First-principles data

formula	symmetry	case	method	result
CsMgF$_{3}$	R$\bar{3}$m	-	r2SCAN+rVV10	E$_{f}$ -3.47 eV per atom
Ba$_{2}$ZnCl$_{6}$	P$\bar{3}$	-	r2SCAN+rVV10	computed minimum direct energy gap 4.99 eV
GeSiO$_{4}$	Cmmm	fixed TiSiO$_{4}$ cell	DFT (LDA)	computed lowest direct bandgap 2.430 eV
TiCuSi	Pnma	-	r2SCAN+rVV10	planar-surface α$_{s}$ 47 %; −ε′/ε″ (633 nm) 0.00; optical reflectivity at a wavelength of 633 nm 50 %; visible light transmission (VLT) at 10 nm film thickness 26 %; variation of reflectance R with polarisation at 633 nm 9 points; ⟨ε$_{2}$^inter⟩ (λ = 800–2500 nm) 29.0